r2SCAN's bands fitted to HSE06's (without spin-orbit coupling) predicts that CaCuSF in P4/nmm (temperature: 300, bands: hse06, carriers: electrons, doping: 19) has a HSE06 band gap of the band structure used of 2.91 eV.